compound & space group & functional & remark & result \\
\hline
BaGa$_2$GeSe$_6$ & P1 & r2SCAN and r2SCAN+rVV10 & signs depend on the cell's orientation & electro-optic coefficient r$_{62}$ 1.92 pm/V; electro-optic coefficient r$_{23}$ -1.77 pm/V; electro-optic coefficient r$_{42}$ -1.74 pm/V; electro-optic coefficient r$_{21}$ 1.68 pm/V; electro-optic coefficient r$_{32}$ 1.28 pm/V; electro-optic coefficient r$_{51}$ 0.83 pm/V \\
CdAsP & I212121 & DFT (r2SCAN) & signs depend on the cell's orientation & electro-optic coefficient r$_{63}$ 0.56 pm/V; electro-optic coefficient r$_{41}$ 0.23 pm/V; electro-optic coefficient r$_{52}$ 0.03 pm/V \\